Formula & Space group & Case & experimental value & Theory & Remark & Electronic heat capacity coefficient γ [mJ/(mol K²)] \\
\hline
rhombohedral Cu1 Ir2 Li1 O6 & R3, #146 & - & - & PBEsol+DMFT & - & 19.99 \\
tetragonal Au1 In4 Ni1(101) surface & P4/mmm, #123 & thickness t = 3.7 Å & - & PBEsol+DMFT & - & 9.252 \\
tetragonal Nb2 Se1 & P4/nmm, #129 & - & - & PBEsol+DMFT & - & 4.866 \\
tetragonal C2 Cr1 Ta1(110) surface & P4/mmm, #123 & thickness t = 4.3 Å & - & PBEsol+DMFT & - & 9.216 \\
orthorhombic B2 Co1 Fe2 Pt1 & Fmm2, #42 & - & - & PBEsol+DMFT & - & 80.94 \\
1T-NbSe₂ & P-3m1, #164 & - & NbSe2 (2H, P63/mmc): Sommerfeld coefficient = 18.51 mJ/(mol K²) & PBEsol+DMFT & - & 4.701 \\
monoclinic Fe2 Mn6 Pd1 & C2/m, #12 & ε_biax = +1.6% in the (001) plane & - & PBEsol+DMFT & not the ground state & 98.55 \\
tetragonal Ge1 P1 Ru2 Y1 & I4mm, #107 & - & - & PBEsol+DMFT & - & 4.240 \\
tetragonal Al3 Co4 Nb1 & I4/mmm, #139 & (001) biaxial strain, ε∥ = +2%, ε⊥ = 0 & - & PBEsol+DMFT & - & 40.848 \\
cubic Cu1 Fe7 & Fm-3m, #225 & - & - & PBEsol+DMFT & - & 246.00 \\
Ti2IrGa3 & R-3m & - & - & PBEsol+DMFT & - & 10.572 \\
tetragonal Al3 Co3 Nb2 & P4mm, #99 & - & - & PBEsol+DMFT & - & 19.704 \\
rhombohedral B2 Nb1 & R-3m, #166 & - & B2 Nb1 (P6/mmm): Sommerfeld coefficient = 2.331 mJ/(mol K²) & PBEsol+DMFT & - & 4.056 \\
Ti3Se4 & C2/m & - & - & PBEsol+DMFT & - & 27.461 \\
cubic Ir1 Pd3 & Pm-3m, #221 & - & - & PBEsol+DMFT & - & 11.764 \\
Co2Ag2Cu & R3m & - & - & PBEsol+DMFT & - & 118.55 \\
PdIrTe3 & Cmc21 & (010) surface, 10.4 Å film & - & PBEsol+DMFT & - & 11.350 \\
hexagonal S1 Ti1 & P-6m2, #187 & - & - & PBEsol+DMFT & - & 0.880 \\
TaCo2B4 & Immm & - & - & PBEsol+DMFT & - & 5.712 \\
tetragonal Co6 Ni1 Rh1 & P4/mmm, #123 & - & - & PBEsol+DMFT & - & 90.80 \\
Ni4CoAl5 & P4/mmm & - & - & PBEsol+DMFT & - & 10.76 \\
FeIr2Co & P4/mmm & - & - & PBEsol+DMFT & - & 33.664 \\
trigonal As2 Co2 Ti1 & P-3m1, #164 & +1.5% [1-100] uniaxial strain, lateral dimensions fixed & - & PBEsol+DMFT & - & 14.735 \\
tetragonal Co4 Fe4 Mn1 Ni1 & P4mm, #99 & - & - & PBEsol+DMFT & - & 142.4 \\
NaFeP & P4/nmm & (101) surface, 13.1 Å film & - & PBEsol+DMFT & - & 8.202 \\
TaNi2Al3 & P4/mmm & - & - & PBEsol+DMFT & - & 5.040 \\
tetragonal Ga1 Nb1 Y1 & P4/nmm, #129 & - & - & PBEsol+DMFT & - & 4.725 \\
Au1 Ti1 & - & thin (100)-oriented layer, about 14 Å thick, with platinum in place of the outermost gold & - & PBEsol+DMFT & - & 9.886 \\
hexagonal Al1 Ru1 Y1 & P-6m2, #187 & - & - & PBEsol+DMFT & - & 4.839 \\
pyrite-type PdSe₂ & - & at p = 6 GPa & - & PBEsol+DMFT & - & 5.268 \\
hexagonal ordered Hf₀.₅Zr₀.₅Ni₂Al & P-6m2, #187 & - & - & PBEsol+DMFT & - & 7.724 \\
CdI2-type TiTe₂ & - & - & - & PBEsol+DMFT & - & 3.726 \\